Computed values

We ran r²SCAN on La<sub>3</sub>YO (space group No. 221) and found that its unit cell volume (5 atoms) is 140.0 Å³.
When MnNiIr<sub>2</sub> (space group No. 119) is calculated with r²SCAN, the unit cell volume (Z = 2) is 104.5 Å³.
We ran RPBE on cubic Laves phase HoRh<sub>2</sub> and found that its unit cell volume is 435.4 Å³ and its number of formula units Z is 8.
We ran r2SCAN+D3(BJ) on ScGeTe3 (space group P-31m) and found that its unit cell volume is 310.8 Å³ and its number of formula units Z is 2.
When Ga<sub>3</sub>SbN<sub>4</sub> (space group No. 215) is calculated with WC, the unit cell volume is 105.2 Å³ and the number of formula units Z is 1.
When AuCd2AlTe4 (space group I-42m) is calculated with MACE-MPA-0+D3(BJ) (machine-learned potential), the unit cell volume is 517.0 Å³ and the number of formula units Z is 2.
When Hf<sub>2</sub>NbSn (space group No. 63) is calculated with HSE06, the unit cell volume (16 atoms) is 328.7 Å³.
We ran SOGGA on In<sub>4</sub>C<sub>3</sub> (space group No. 166) and found that its unit cell volume (hexagonal axes, Z = 3) is 347.1 Å³ and its volume per atom is 16.53 Å³.
We ran MACE-MPA-0 (machine-learned potential) on ScAgAl (space group No. 38) and found that its unit cell volume (6 atoms) is 115.5 Å³ and its volume per atom is 19.25 Å³.
When Mn<sub>3</sub>PdO<sub>8</sub>·4H<sub>2</sub>O (space group No. 2) is calculated with r2SCAN+rVV10, the unit cell volume is 234.2 Å³ and the number of atoms in the cell is 24.
When Ce<sub>4</sub>N<sub>2</sub>Te<sub>2</sub>Se (space group No. 12) is calculated with r2SCAN+rVV10, the unit cell volume is 462.1 Å³ and the number of atoms in the cell is 18.
We ran LDA on TiNb<sub>2</sub>Mo (space group No. 216) and found that its unit cell volume is 258.6 Å³, its number of formula units Z is 4 and its volume per atom is 16.16 Å³.
When B2 O6 Sr1 Y1 (space group R-3, no. 148) is calculated with PBEsol, the unit cell volume (hexagonal axes, 30 atoms) is 393.7 Å³.
When Sn2Pb2STe2Se (space group Pm) is calculated with LDA, the unit cell volume is 227.1 Å³, the number of formula units Z is 1 and the volume per atom is 28.39 Å³.
When Zn<sub>3</sub>Al<sub>2</sub>S<sub>6</sub> (space group No. 5) is calculated with r²SCAN, the unit cell volume (Z = 2) is 449.2 Å³.
We ran r²SCAN on Mg<sub>3</sub>CdO<sub>4</sub> (space group No. 221) and found that its unit cell volume is 84.75 Å³, its number of formula units Z is 1 and its volume per atom is 10.59 Å³.